SiO2 in P6322, No. 182 | HSE | conventional cell volume (12 atoms) 192.1 Å³
LiRuO3 in R-3c, No. 167 | SevenNet-l3i5 (machine-learned potential) | cell volume (hexagonal axes) 303.8 Å³ | number of formula units Z 6
Sc2(CN2)3 in C2/m, No. 12 | r²SCAN | volume of the unit cell (Z = 2) 297.4 Å³
BaMg12Au6 in R-3m, No. 166 | r²SCAN | conventional cell volume (hexagonal axes) 1277 Å³ | number of formula units Z 3 | volume per atom 22.41 Å³
NaLiAg2Sr2S4 in Cm, No. 8 | optB88-vdW | conventional cell volume 456.1 Å³ | number of formula units Z 2
L12 HfPt3 in Pm-3m, No. 221 | GGA-PBEsol | unit-cell volume (Z = 1) 63.06 Å³
wurtzite LiBr | r²SCAN | unit-cell volume 100.2 Å³ | number of atoms in the cell 4
TiNI in P4/nmm, No. 129 | vdW-DF2 | unit cell volume 130.6 Å³ | number of atoms in the cell 6